crystal & space group & theory & result \\
\hline
Sc$_{2}$(CN$_{2}$)$_{3}$ (scandium carbodiimide) & C2/m & r2SCAN & clamped-ion dielectric permittivity ε(∞) 4.41 \\
Be2Ru(CN)6 & Immm & r2SCAN & clamped-ion dielectric permittivity ε(∞) 2.64 \\
ordered Na$_{1.5}$Li$_{0.5}$TiO$_{3}$ & C2/m & HSE06 & clamped-ion dielectric permittivity ε(∞) 3.71; lowest optical phonon frequency ω$_{opt}$(Γ) 80 1/cm; highest optical phonon frequency for q → 0 including the nonanalytic term 734 1/cm \\
Br$_{4}$GeRb$_{2}$ & I4/mmm & r2SCAN & clamped-ion dielectric permittivity ε(∞) 4.92 \\